BaCa2P2 in P-3m1 / DFT-LDA / unit-cell volume (5 atoms): 144.5 Å³ / volume per atom: 28.91 Å³
Ti5SiSb2 in #140 / r²SCAN / unit-cell volume (32 atoms): 552.3 Å³ / volume per atom: 17.26 Å³